We ran r2SCAN meta-GGA on BIBO (BIBO) and found that its elastic constant (C11) is 214 GPa, its elastic constant (C12) is 67.8 GPa, its elastic constant (C13) is 66.1 GPa, its elastic constant (C22) is 46.3 GPa, its elastic constant (C23) is 10.4 GPa and its elastic constant (C33) is 131 GPa. When BiTaLi₆O₈ (space group Fmm2) (-3% uniaxial deformation along [010], cell otherwise fixed) is calculated with r2SCAN+SOC (remark: doubtful), the hole mass (harmonic mean over directions) is 2.608 m_e. We ran GGA-PBEsol on CrRh2Te4 (space group C2/m) and found that its current weighted mean free path at 300 K is 3.7 nm and its size of the currents spin polarisation is 0.0 %. We ran r2SCAN meta-GGA on Ga₃IrNi₂Hf₃ (space group P6̄2m) and found that its states at the Fermi level per eV per atom of its element (Hf 5d) is 0.58, its states at the Fermi level per eV per atom of its element (Ni 3d) is 0.34, its states at the Fermi level per eV per atom of its element (Ir 5d) is 0.49, its states at the Fermi level per eV per atom of its element (Ga 4s) is 0.012 and its states at the Fermi level per eV per atom of its element (Ga 4p) is 0.32. When Hg₃Pb₃S₂Se₄ (space group P3̄m1) is calculated with PET-OMat-S (machine-learned potential), the lowest optical phonon at the zone centre (negative if imaginary) is -75.88 cm⁻¹. We ran r2SCAN meta-GGA on BaNiF6 (space group R-3m) (+4.5% biaxial strain in the (0001) plane) (remark: doubtful) and found that its mean electron effective mass is 2.39 m_e. We ran r2SCAN+rVV10 on ordered AgTe₀.₅S₀.₅ (space group Cmc2₁) and found that its mean phonon frequency (Ag) is 78 cm-1, its mean phonon frequency (Te) is 105 cm-1 and its mean phonon frequency (S) is 219 cm-1. When ordered IrBiTe₀.₂₅Se₀.₇₅ (space group R3) is calculated with GGA-PBEsol (remark: doubtful), the static dielectric constant is 34.6.